Crystal, Space group, System, Functional, Remark, Result
SnPt₂S₄Se₂, "P3m1, trigonal", uniaxial strain ∥ [11̄00]: -1.5%, rVV10, -, lowest optical phonon at the zone centre (negative if imaginary) 24.74 cm⁻¹
Sr₈As₅Br, "I4̄, tetragonal", -, r²SCAN+rVV10 shifted to the HSE06 gap, -, refractive index at long wavelengths 2.73; electronic permittivity 7.48; refractive index at 589 nm 3.39; birefringence at long wavelengths 0.046; birefringence at 589 nm 0.192; onset of direct absorption at 1 per μm 2.01 eV
CsSm₂CuSe₄, "Cmcm, orthorhombic", -, r²SCAN+rVV10, -, mean on site force constant (Cs) 47 N/m; mean on site force constant (Sm) 109 N/m; mean on site force constant (Cu) 54 N/m; mean on site force constant (Se) 99 N/m
Hf₃ZnAl₂, "P4/mmm, tetragonal", -, r2SCAN, -, formation energy -0.32 eV per atom
Y(HCO₂)₃, "R3m, rhombohedral", -, r2SCAN, -, static dielectric constant 7.3
K₂Al₂S₃Te, "C2, monoclinic", at the lattice parameters of Ag₂Al₂S₃Te, PBEsol+D3(BJ), -, mean electron effective mass 0.54 electron masses
KTlTeO₃, "P3̄, trigonal", -, r2SCAN, -, field gradient Vzz (Tl) 1.09 ×10²¹ V/m²; field gradient's asymmetry (Tl) 0.00; field gradient Vzz (Te) -38.0 ×10²¹ V/m²; field gradient's asymmetry (Te) 0.00; field gradient Vzz (O) 10.2 ×10²¹ V/m²; field gradient's asymmetry (O) 0.13
TaZnGa₂, "I4̄m2, tetragonal", -, r2SCAN, "metallic, and in good metals electrons carry most of the heat", bulk over shear modulus 1.57; longitudinal sound speed 5.02 km/s; transverse sound speed 2.94 km/s; mean sound speed 3.26 km/s; Debye temperature 390 K; minimum lattice thermal conductivity 0.98 W/(m K)
EuSn₂P₂, "R3̄m, rhombohedral", -, r²SCAN+rVV10, -, "sizes of spin moments (with spin-orbit coupling, Eu) 6.76 μB; net spin moment (with spin-orbit coupling) 6.99 μB per formula unit"
Cu2Fe3Sn(PO4)6, P1, -, r²SCAN+U, -, magnetisation 0.053 T
Al4SnSe7, Pmn21, -, r²SCAN+rVV10, -, electron density of states mass 2.2 m_e; effective density of conduction states at 300 K 8.1e+19 per cm³; distance to the next conduction band 0.00 eV; hole mass 2.5 m_e; hole density of states mass 4.8 m_e; effective density of valence states at 300 K 2.7e+20 per cm³
NaLi₃Sr₂Se₄, "Cm, monoclinic", -, LDA, -, volume 23.2 Å³ per atom
SnPb5S2Se4, C2/m, -, r2SCAN, -, mean distance from the Pb site to its 6 nearest neighbours 3.049 Å
SrPd₂Bi₃, "C2/m, monoclinic", -, r²SCAN+rVV10, -, states at the Fermi level per eV per atom of its element (Sr 4d) 0.34; states at the Fermi level per eV per atom of its element (Pd 4d) 0.21; states at the Fermi level per eV per atom of its element (Bi 6s) 0.040; states at the Fermi level per eV per atom of its element (Bi 6p) 0.46
Cs₁₀CaSn₁₂, "I4̄3m, cubic", -, r2SCAN, -, shear modulus 8.3 GPa; Young's modulus 21.1 GPa; Poisson ratio 0.28; density 4.44 g/cm³; hydrostatic bulk modulus 15.7 GPa; universal anisotropy index 0.45
MgHg2CdGe2Si2P8, P-4, -, G0W0 with spin-orbit coupling, -, theoretical band gap 1.86 eV